First-principles data

Q: What does HSE06+D3 give for triclinic C4H6N4O3Se2 (P-1, triclinic)?
A: The unit cell volume is 435.0 Å³, the number of formula units Z is 2 and the volume per atom is 11.45 Å³.

Task: estimate the revPBE result for Pb2SSe (P4/mmm).
Answer: unit cell volume (4 atoms) 117.0 Å³ and volume per atom 29.25 Å³

Q: What does DFT-LDA give for Bi2STe2 (R3m)?
A: The unit cell volume (hexagonal axes) is 447.5 Å³ and the number of atoms in the cell is 15.

Q: What does r2SCAN meta-GGA give for V2AlC MAX phase?
A: The unit cell volume is 94.62 Å³, the number of atoms in the cell is 8 and the volume per atom is 11.83 Å³.

Task: estimate the r2SCAN meta-GGA result for CsCl-type MnZn.
Answer: unit cell volume (Z = 1) 28.26 Å³

Task: estimate the DFT (PBEsol) result for monoclinic NaMgCuSe2 (P2/c, monoclinic).
Answer: unit cell volume 228.5 Å³ and number of atoms in the cell 10

Q: What does r2SCAN meta-GGA give for tetragonal Ag2HgBr4 (I-4, tetragonal)?
A: The unit cell volume (Z = 2) is 444.8 Å³.

Q: What does HSE12s give for tetragonal Zr4AgGa (I422, tetragonal)?
A: The unit cell volume is 250.8 Å³ and the number of atoms in the cell is 12.